Computed values

Calculations on CVMo (P2/m, monoclinic) with PBEsol+DMFT yield an electronic specific-heat coefficient γ of 4.374 mJ/(mol K²). Experiment gives CVMo (hexagonal) a Sommerfeld coefficient of 3.15 mJ/(mol K²) (low-temperature specific heat).

With r2SCAN, we obtain for LaNi5Si2 (Immm, orthorhombic) a hull distance of 59 meV atom⁻¹, a crystal binding energy relative to isolated atoms of 5.10 eV per atom, a DOS at E_F of 0.51 per eV per atom, a bare Sommerfeld coefficient of 9.60 mJ/(mol K²) and a D_calc of 7.31 g/cc.

With r2SCAN+U, we obtain for Y2CoGeO6 (P21/c) a C_V,m at 50 K of 22 J/(mol K), a C_V,m at 100 K of 73 J/(mol K), a C_V,m at 200 K of 153 J/(mol K), a C_V,m at 298 K of 193 J/(mol K), a C_V,m at 600 K of 233 J/(mol K) and a C_V,m at 1000 K of 243 J/(mol K).

With r2SCAN, we obtain for CuSeO4·H2O (P-1, triclinic) a C_V,m at 50 K of 26.1 J/(mol K), a C_V,m at 100 K of 63.0 J/(mol K), a C_V,m at 200 K of 111.6 J/(mol K), a C_V,m at 298 K of 141.3 J/(mol K), a C_V,m at 600 K of 181.8 J/(mol K) and a C_V,m at 1000 K of 199.8 J/(mol K).

Calculations on the (0001) face of TiCo3 (R-3m, rhombohedral) (6.1 Å thick layer) with PBEsol+DMFT yield an electronic specific-heat coefficient γ of 43.24 mJ/(mol K²).

With r2SCAN, we obtain for Co3Pt4Cu (P4/mmm, tetragonal) a hull distance of 0.0 meV atom⁻¹, a crystal binding energy relative to isolated atoms of 5.25 eV per atom, a DOS at E_F of 0.65 per eV per atom, a bare Sommerfeld coefficient of 12.32 mJ/(mol K²), a D_calc of 15.84 g/cc and a formation energy with SOC of -0.142 eV per atom.

With r2SCAN, we obtain for FeNi5 (Cmmm, orthorhombic) a vibrational entropy at 50 K of 6.0 J/(mol K), a vibrational entropy at 100 K of 36.6 J/(mol K), a vibrational entropy at 200 K of 106.2 J/(mol K), a vibrational entropy at 298 K of 158.4 J/(mol K), a vibrational entropy at 600 K of 258.0 J/(mol K) and a vibrational entropy at 1000 K of 333.6 J/(mol K).

With r2SCAN, we obtain for Au4In3Sb3 (P3m1) a hull distance of 66 meV atom⁻¹, a crystal binding energy relative to isolated atoms of 2.98 eV per atom, a DOS at E_F of 0.33 per eV per atom, a bare Sommerfeld coefficient of 7.7 mJ/(mol K²), a D_calc of 10.27 g/cc and a formation energy with SOC of -0.133 eV per atom.

Calculations on Ag2V3SeS6 (Amm2) with r2SCAN yield a hull distance of 4 meV atom⁻¹, a crystal binding energy relative to isolated atoms of 4.16 eV per atom, a DOS at E_F of 0.05 per eV per atom, a bare Sommerfeld coefficient of 1.3 mJ/(mol K²) and a D_calc of 5.01 g/cc.

Calculations on La3Au2Ge2 (C2/m, monoclinic) with r2SCAN yield a hull distance of 56 meV atom⁻¹, a crystal binding energy relative to isolated atoms of 4.67 eV per atom, a DOS at E_F of 0.86 per eV per atom, a bare Sommerfeld coefficient of 14.14 mJ/(mol K²), a D_calc of 8.58 g/cc and a formation energy with SOC of -0.918 eV per atom.

Calculations on non-crystalline As32Ge18S50 with r2SCAN+rVV10 (remark: a learned potential made the glass) yield a phonon entropy at 300 K of 3.96 k_B per atom and a zero-point vibrational energy of 38.2 meV atom⁻¹.

Calculations on Ni5PdGa2 (Pbam, orthorhombic) with r2SCAN yield a hull distance of 47 meV atom⁻¹, a crystal binding energy relative to isolated atoms of 4.41 eV per atom, a DOS at E_F of 0.55 per eV per atom, a bare Sommerfeld coefficient of 10.24 mJ/(mol K²) and a D_calc of 9.54 g/cc.

Calculations on BaNiZr2N4 (Cmcm, orthorhombic) with r2SCAN yield a hull distance of 37 meV atom⁻¹, a crystal binding energy relative to isolated atoms of 5.92 eV per atom, a DOS at E_F of 0.12 per eV per atom, a bare Sommerfeld coefficient of 2.32 mJ/(mol K²) and a D_calc of 6.63 g/cc.

With PBEsol+DMFT, we obtain for PdNi2P (Cmcm, orthorhombic) an electronic specific-heat coefficient γ of 5.120 mJ/(mol K²).

With r2SCAN, we obtain for YPd4Cu3 (P4/mmm, tetragonal) a hull distance of 86 meV atom⁻¹, a crystal binding energy relative to isolated atoms of 4.43 eV per atom, a DOS at E_F of 0.31 per eV per atom, a bare Sommerfeld coefficient of 5.92 mJ/(mol K²) and a D_calc of 9.78 g/cc.

With r2SCAN, we obtain for shandite-type Co3InSnS2 a hull distance of 62 meV atom⁻¹, a crystal binding energy relative to isolated atoms of 3.98 eV per atom, a DOS at E_F of 0.14 per eV per atom, a bare Sommerfeld coefficient of 2.24 mJ/(mol K²), a D_calc of 7.30 g/cc and a formation energy with SOC of -0.300 eV per atom.

Calculations on Zr2TiPd3 (Imma, orthorhombic) with r2SCAN yield a hull distance of 81 meV atom⁻¹, a crystal binding energy relative to isolated atoms of 5.30 eV per atom, a DOS at E_F of 0.80 per eV per atom, a bare Sommerfeld coefficient of 11.34 mJ/(mol K²) and a D_calc of 8.72 g/cc.

With r2SCAN, we obtain for TaCr2Si6 (C222) a hull distance of 89 meV atom⁻¹, a crystal binding energy relative to isolated atoms of 5.01 eV per atom, a DOS at E_F of 0.14 per eV per atom, a bare Sommerfeld coefficient of 3.06 mJ/(mol K²), a D_calc of 6.59 g/cc and a formation energy with SOC of -0.241 eV per atom.

With r2SCAN, we obtain for Ca4MgCu (F-43m, cubic) a hull distance of 14 meV atom⁻¹, a crystal binding energy relative to isolated atoms of 2.38 eV per atom, a DOS at E_F of 0.94 per eV per atom, a bare Sommerfeld coefficient of 13.32 mJ/(mol K²) and a D_calc of 2.13 g/cc.

Calculations on HfV3Ru4 (P4/mmm, tetragonal) with PBEsol+DMFT yield an electronic specific-heat coefficient γ of 50.480 mJ/(mol K²).

Calculations on BaNiZn3 (Pm-3m, cubic) with r2SCAN yield a hull distance of 35 meV atom⁻¹, a crystal binding energy relative to isolated atoms of 2.42 eV per atom, a DOS at E_F of 0.31 per eV per atom, a bare Sommerfeld coefficient of 3.60 mJ/(mol K²) and a D_calc of 6.18 g/cc.

With r2SCAN+U, we obtain for Cr3BO6 (Pnma, orthorhombic) a vibrational entropy at 50 K of 2 J/(mol K), a vibrational entropy at 100 K of 15 J/(mol K), a vibrational entropy at 200 K of 64 J/(mol K), a vibrational entropy at 298 K of 118 J/(mol K), a vibrational entropy at 600 K of 252 J/(mol K) and a vibrational entropy at 1000 K of 369 J/(mol K).

With r2SCAN, we obtain for La2Pd4SnSb3 (P-4m2, tetragonal) a hull distance of 6 meV atom⁻¹, a crystal binding energy relative to isolated atoms of 4.47 eV per atom, a DOS at E_F of 0.45 per eV per atom, a bare Sommerfeld coefficient of 10.6 mJ/(mol K²), a D_calc of 8.64 g/cc and a formation energy with SOC of -0.948 eV per atom.

With r2SCAN, we obtain for Ca2PdScO6 (P21/c, monoclinic) a hull distance of 58 meV atom⁻¹, a crystal binding energy relative to isolated atoms of 5.34 eV per atom, a DOS at E_F of 0.47 per eV per atom, a bare Sommerfeld coefficient of 11.0 mJ/(mol K²) and a D_calc of 4.59 g/cc.